AlVO$_4$ (C2/m, No. 12) | r²SCAN+rVV10 | min. optical phonon freq. (Γ point): 137 cm-1 | max. Gamma-point phonon frequency (incl. LO/TO splitting): 1082 cm-1 | mean polar phonon frequency: 272 cm-1
Ge$_5$Si (P3m1, No. 156) | optB88-vdW | computed band-gap energy: 0.20 eV
Ta6Te2Se (Pmmn) | r²SCAN+rVV10 | atomic volume: 20.8 Å^3/atom
Bi$_3$ScO$_3$F$_6$ (R$\bar{3}$, No. 148) | r2SCAN meta-GGA | static dielectric constant ε$_0$: 21.1
Sr$_3$SnGeN$_2$ (P2$_1$/m, No. 11) | GGA-PBEsol | magnetic moment per atom: 0.00 μB per atom
CsCl-type HfRu | r2SCAN meta-GGA (remark: doubtful) | mean Fermi velocity ⟨v$_F$⟩: 6.930 10⁵ m/s
SrIn$_2$P$_2$ (P6$_3$/mmc, No. 194) | r²SCAN+rVV10 | electron density-of-states effective mass: 0.11 mₑ | smallest principal value of the conduction-band effective mass tensor: 0.09 mₑ | effective electron mass m$_n$* in the direction of largest mass: 0.14 mₑ | vertical energy gap from the conduction band edge to the next band up: 0.79 eV | DOS effective mass m$_d$* for holes: 0.30 mₑ | lowest hole effective mass in any crystal direction: 0.08 mₑ
CsNbS$_3$ (Cmc2$_1$, No. 36) | r²SCAN+rVV10 | mass density: 3.86 g/cm^3 | formation energy with respect to competing phases: -3 meV/atom | cohesive energy (E$_{coh}$): 4.69 eV/atom